Simulation summary

We ran derived from the RPA on the volume (on r²SCAN's orbitals) on Tl2BaTe2 (space group R-3m, No. 166) and found that its density by the RPA is 6.887 g/cm³.
We ran derived from the RPA on the volume (on r²SCAN's orbitals) on Mo2SeS3 (space group P3m1, No. 156) and found that its density by the RPA is 5.50 g/cm³.